With an optimally tuned hybrid (PBE-based, with a spin-orbit correction), we obtain for tetragonal RbPbCl₃ (No. 107) a computed excess of the least direct gap over the band gap, by the optimally tuned hybrid of 0.00 eV.